{"compound": "rhombohedral ordered Hg0.25Zn0.75Se", "space_group": "R3m, #160", "method": "PET-OMat-S (machine-learned potential)", "cell volume (hexagonal axes, 24 atoms) [Å³]": 607.5}
{"compound": "Co8SiGe", "space_group": "P4/m", "method": "PET-OMat-S (machine-learned potential)", "volume of the unit cell (10 atoms) [Å³]": 109.4, "volume per atom [Å³]": 10.94}
{"compound": "trigonal In3Cu3SeS5", "space_group": "P31m, #157", "method": "DFT-PBEsol", "unit cell volume (Z = 1) [Å³]": 255.9, "volume per atom [Å³]": 21.32}
{"compound": "monoclinic Y3LaS6", "space_group": "P21/m, #11", "method": "DFT-r2SCAN", "conventional cell volume (20 atoms) [Å³]": 482.6}
{"compound": "SrIr2", "space_group": "Fd-3m", "method": "DFT-r2SCAN", "unit cell volume (Z = 8) [Å³]": 455.9}
{"compound": "trigonal Y3SBr7", "space_group": "P3m1, #156", "method": "r²SCAN+rVV10", "unit cell volume [Å³]": 356.0, "number of atoms in the cell": 11}
{"compound": "LaMg2Cd", "space_group": "Fm-3m", "method": "DFT-PBE", "volume of the conventional unit cell [Å³]": 404.6, "number of atoms in the cell": 16, "volume per atom [Å³]": 25.29}
{"compound": "tetragonal La2TmO4I", "space_group": "P4/mmm, #123", "method": "DFT-HSE06", "cell volume [Å³]": 158.1, "number of formula units Z": 1}
{"compound": "tetragonal Cu2MnSc", "space_group": "P4/mmm, #123", "method": "DFT (LDA)", "cell volume [Å³]": 51.33, "number of formula units Z": 1}
{"compound": "orthorhombic Al5W3", "space_group": "Pmmm, #47", "method": "PET-OMAD-S (machine-learned potential)", "unit-cell volume [Å³]": 119.7, "number of atoms in the cell": 8, "volume per atom [Å³]": 14.96}
{"compound": "Ag2CdSiSe2Te2", "space_group": "Pc", "method": "DFT-HSE06", "volume of the unit cell (Z = 2) [Å³]": 458.7, "volume per atom [Å³]": 28.67}
{"compound": "orthorhombic GaPd2Sc2", "space_group": "Immm, #71", "method": "DFT-PBEsol", "conventional cell volume [Å³]": 177.0, "number of formula units Z": 2}
{"compound": "monoclinic Hf2CsS4", "space_group": "P21/m, #11", "method": "DFT-r2SCAN", "volume of the conventional unit cell (Z = 2) [Å³]": 390.0, "volume per atom [Å³]": 27.86}
{"compound": "In3Al2NSb4", "space_group": "R3m", "method": "PET-OMat-S (machine-learned potential)", "volume of the unit cell (hexagonal axes) [Å³]": 887.2, "number of atoms in the cell": 30}
{"compound": "NaMn2InSe4", "space_group": "I-42m", "method": "SevenNet-l3i5 (machine-learned potential)", "unit cell volume (Z = 2) [Å³]": 457.0}
{"compound": "tetragonal AlGa2AgGd", "space_group": "I-4m2, #119", "method": "DFT-r2SCAN", "conventional cell volume [Å³]": 191.5, "number of formula units Z": 2}
{"compound": "tetragonal Ga3Rh2Fe", "space_group": "P4/mmm, #123", "method": "optB86b-vdW", "unit cell volume [Å³]": 78.00, "number of atoms in the cell": 6}
{"compound": "BaSeBr", "space_group": "Immm", "method": "DFT-r2SCAN", "cell volume V [Å³]": 443.8, "number of formula units Z": 4}
{"compound": "monoclinic SrGePN3", "space_group": "P21, #4", "method": "r²SCAN+rVV10", "unit cell volume [Å³]": 682.6, "number of atoms in the cell": 48}
{"compound": "orthorhombic WGa3N5", "space_group": "Pca21, #29", "method": "DFT-r2SCAN", "unit-cell volume (Z = 8) [Å³]": 778.3}
{"compound": "hexagonal CuNiPdY3Si3", "space_group": "P-6, #174", "method": "CHGNet 0.3.0 (machine-learned potential)", "unit cell volume [Å³]": 162.1, "number of atoms in the cell": 9, "volume per atom [Å³]": 18.01}
{"compound": "monoclinic SnZnAsSb", "space_group": "Cc, #9", "method": "PET-OMAD-S (machine-learned potential)", "unit cell volume [Å³]": 445.5, "number of formula units Z": 4}
{"compound": "cubic Ta3Sr4LiO12", "space_group": "Im-3m, #229", "method": "MACE-MPA-0 (machine-learned potential)", "unit cell volume (40 atoms) [Å³]": 536.8}
{"compound": "cubic BiK3", "method": "DFT-r2SCAN", "volume of the conventional unit cell (16 atoms) [Å³]": 637.7}